With DFT-HSE06, we obtain for triclinic Ni2SiO5 [P-1, no. 2] a magnetic moment of 0.00 μB per formula unit.
With r²SCAN+rVV10, we obtain for BiSbO3 [F-43m] a total spin moment of 0.00 μB/formula unit.
Calculations on Si(SO4)2 [P-3] with optB86b-vdW yield a net magnetic moment of 0.00 μB/formula unit.
With DFT-HSE06, we obtain for trigonal BePb2F6 [P-3m1, no. 164] a total magnetic moment of 0.00 μB/formula unit.